Calculated properties

- CaO3 (Aea2, No. 41): r²SCAN+rVV10 unit-cell volume 189.8 Å³, number of atoms in the cell 16
- ZnSc2S4 (Fd-3m, No. 227): PBEsol unit cell volume (Z = 8) 1123 Å³
- Cs7Cd3Br13 (I4/mcm, No. 140): r²SCAN+rVV10 unit-cell volume (Z = 4) 3530 Å³
- Ba3SiAlSn2 (Imm2, No. 44): r2SCAN cell volume V 485.0 Å³, number of atoms in the cell 14
- ordered Ga0.25Al0.25In0.5As0.5P0.25Sb0.25 (Pm, No. 6): LDA volume of the conventional unit cell (8 atoms) 205.1 Å³, volume per atom 25.63 Å³
- La2PdPtIn2Ga4 (C222, No. 21): r2SCAN cell volume V 419.4 Å³, number of formula units Z 2
- YSc4SbAs4 (I4/m, No. 87): r2SCAN unit cell volume (Z = 2) 448.8 Å³, volume per atom 22.44 Å³
- SrMg5Te6 (C2/m, No. 12): PET-MAD-S 1.6 (machine-learned potential) volume of the unit cell 675.8 Å³, number of atoms in the cell 24, volume per atom 28.16 Å³
- rhombohedral Bi2Se3 (R-3m, No. 166): PBE+D3(BJ) conventional cell volume (hexagonal axes, 15 atoms) 421.4 Å³
- TiPt3Au2 (Cmmm, No. 65): PET-OMAD-S (machine-learned potential) cell volume V (12 atoms) 186.1 Å³
- paraelectric SbSI (Pnma, No. 62): optB88-vdW volume of the conventional unit cell 369.1 Å³, number of atoms in the cell 12
- Zn4ZrTi3N8 (P3m1, No. 156): r²SCANh unit cell volume 175.5 Å³, number of formula units Z 1
- calcite-type ScBO3: PET-OMAD-S (machine-learned potential) volume of the conventional unit cell (hexagonal axes) 298.3 Å³, number of atoms in the cell 30
- In2SnO4 (Pbca, No. 61): r²SCAN+rVV10 unit-cell volume 844.5 Å³, number of atoms in the cell 56
- Pd6Cu2Zn (Fmmm, No. 69): HSE06 unit cell volume (36 atoms) 508.7 Å³
- Sc4ZrN4 (I4/m): r2SCAN unit cell volume 232.7 Å³, number of formula units Z 2